Simulation summary

We ran r²SCAN on PrMn2Ge2 [I4/mmm] and found that its partial DOS of Pr 5d states at EF per eV and Pr atom is 0.68, its partial DOS of Mn 3d states at EF per eV and Mn atom is 0.47, its partial DOS of Ge 4s states at EF per eV and Ge atom is 0.029 and its partial DOS of Ge 4p states at EF per eV and Ge atom is 0.18. When CaMg3Al2 [C2/m] is calculated with r²SCAN, the partial DOS of Ca 3d states at EF per eV and Ca atom is 0.48 and the partial DOS of Al 3p states at EF per eV and Al atom is 0.56.